DFT results

formula	symmetry	functional	remark	result
ZnAg2Ti	I4/mmm	r²SCAN	-	unit cell volume (8 atoms) 128.6 Å³; volume per atom 16.07 Å³
SnClF	Pnma	rev-vdW-DF2	-	unit cell volume (12 atoms) 268.7 Å³
Ni8O7	Fm-3m	r²SCAN	-	unit-cell volume 559.8 Å³; number of atoms in the cell 60
TaCuTe2Se	Pnma	r²SCAN+D4	-	unit cell volume 490.4 Å³; number of formula units Z 4
PdPt2Ni	Pmmm	LDA	doubtful	volume of the conventional unit cell (Z = 1) 54.17 Å³
SrRh2	Fd-3m	revPBE	-	volume of the unit cell 480.1 Å³; number of formula units Z 8
SrSiVBiO8	P3	PET-OMat-S (machine-learned potential)	-	unit cell volume 169.0 Å³; number of atoms in the cell 12; volume per atom 14.08 Å³
RbKZrF6	P312	PBEsol	-	unit cell volume 189.2 Å³; number of atoms in the cell 9
Ti4CSb2	I4/mmm	r²SCAN	-	unit cell volume 246.1 Å³; number of atoms in the cell 14
InFe7C2	Fm-3m	LAK	-	conventional cell volume 491.9 Å³; number of atoms in the cell 40
Ti3Se3S2Te	Cm	rev-vdW-DF2	-	unit cell volume (Z = 2) 390.3 Å³
InNbTaC	P63/mmc	r²SCAN	-	unit cell volume 258.4 Å³; number of atoms in the cell 16
AlTiHf2C	P4/mmm	r²SCAN	-	unit cell volume (5 atoms) 82.85 Å³
CaSiTeO6	P312	HSE06	-	volume of the conventional unit cell (9 atoms) 106.4 Å³; volume per atom 11.82 Å³
In3Lu	Pm-3m	PBEsol	-	unit-cell volume (Z = 1) 92.58 Å³; volume per atom 23.14 Å³
SnAuBa	P63/mmc	r²SCAN	-	cell volume 192.6 Å³; number of atoms in the cell 6